Computed values

1. Al₈Fe₄Y (space group I4/mmm), double counting: fixed, bands: r2scan, kelvin: 600: r²SCAN+DMFT at 600 K with a fixed double counting, paramagnetic, with an assumed rate for phonons electrical resistivity at 600 K from dynamical mean-field theory 107 uOhm cm
2. MnCo2Al3 (space group P-3m1), double counting: fixed, bands: r2scan, kelvin: 600: r²SCAN+DMFT at 600 K with a fixed double counting, paramagnetic, with an assumed rate for phonons electrical resistivity at 600 K from dynamical mean-field theory 125 uOhm cm
3. ScMn2SiC (space group Cmcm): r²SCAN+DMFT at 600 K with a fixed double counting, paramagnetic, with an assumed rate for phonons electrical resistivity at 600 K from dynamical mean-field theory 139 uOhm cm